First-principles data

compound  space group  method  remark  result
trigonal VZr2S3Se3  P3m1, #156  PBE+D3(BJ)  -  unit cell volume 191.3 Å³; number of formula units Z 1; volume per atom 21.25 Å³
tetragonal PbHgF3  I4/mmm, #139  DFT (r2SCAN)  -  unit cell volume 339.8 Å³; number of formula units Z 4
L21 Fe2TaGa  -  DFT (r2SCAN)  -  unit cell volume 213.0 Å³; number of atoms in the cell 16
Mg2Ge2Se2STe3  Cm  DFT-PBEsol  -  cell volume V 506.1 Å³; number of formula units Z 2; volume per atom 25.30 Å³
Si-XII  -  spline MEAM (force field)  doubtful: this method may have relaxed the cell to another structure than the given one  unit cell volume (hexagonal axes) 413.1 Å³; number of atoms in the cell 24; volume per atom 17.21 Å³
tetragonal MgMn3Ni4  P4/mmm, #123  DFT (r2SCAN)  -  unit cell volume (Z = 1) 101.4 Å³; volume per atom 12.67 Å³
trigonal CoCuSn2  P-3m1, #164  TM  -  unit cell volume 68.74 Å³; number of atoms in the cell 4; volume per atom 17.19 Å³
tetragonal EuAl4  I4/mmm, #139  SevenNet-l3i5 (machine-learned potential)  -  unit-cell volume (Z = 2) 214.0 Å³